Hf2 Pd3 Zr1 in P4/mmm | r2SCAN (remark: metallic, and in good metals electrons carry most of the heat) | Pugh's ratio B/G 4.25 | longitudinal wave velocity 4.00 km s⁻¹ | v_t 1.69 km s⁻¹ | average sound velocity 1.92 km s⁻¹ | Θ_D 216 K | κ_ph,min 0.59 W/mK
Ba1 O6 Ta1 V1 in P3 | r2SCAN | Pugh's ratio B/G 2.41 | longitudinal wave velocity 4.95 km s⁻¹ | v_t 2.56 km s⁻¹ | average sound velocity 2.86 km s⁻¹ | Θ_D 347 K | κ_ph,min 0.93 W/mK
In1 Mn1 Pd2 in Fm-3m | r2SCAN (remark: metallic, and in good metals electrons carry most of the heat) | Pugh's ratio B/G 4.16 | longitudinal wave velocity 4.30 km s⁻¹ | v_t 1.83 km s⁻¹ | average sound velocity 2.07 km s⁻¹ | Θ_D 244 K | κ_ph,min 0.69 W/mK
Ba2 Ga1 Pt1 in R3m | r2SCAN+rVV10 (remark: metallic, and in good metals electrons carry most of the heat) | Pugh's ratio B/G 3.24 | longitudinal wave velocity 1.96 km s⁻¹ | v_t 0.91 km s⁻¹ | average sound velocity 1.03 km s⁻¹ | Θ_D 92 K | κ_ph,min 0.19 W/mK
Au4 Sc1 Zr1 in P4/mmm | r2SCAN (remark: metallic, and in good metals electrons carry most of the heat) | Pugh's ratio B/G 2.70 | longitudinal wave velocity 3.99 km s⁻¹ | v_t 1.99 km s⁻¹ | average sound velocity 2.23 km s⁻¹ | Θ_D 251 K | κ_ph,min 0.63 W/mK
Bi1 O8 Ta1 Ti2 in C2/m | r2SCAN | Pugh's ratio B/G 1.61 | longitudinal wave velocity 5.31 km s⁻¹ | v_t 3.10 km s⁻¹ | average sound velocity 3.44 km s⁻¹ | Θ_D 438 K | κ_ph,min 1.2 W/mK
C18H14N2O4 in P-1 | r2SCAN+rVV10 | Pugh's ratio B/G 2.14 | longitudinal wave velocity 4.42 km s⁻¹ | v_t 2.37 km s⁻¹ | average sound velocity 2.65 km s⁻¹ | Θ_D 378 K | κ_ph,min 1.2 W/mK
Ag1 La2 Mg4 Pt1 in Amm2 | r2SCAN (remark: metallic, and in good metals electrons carry most of the heat) | Pugh's ratio B/G 2.10 | longitudinal wave velocity 3.95 km s⁻¹ | v_t 2.13 km s⁻¹ | average sound velocity 2.38 km s⁻¹ | Θ_D 244 K | κ_ph,min 0.54 W/mK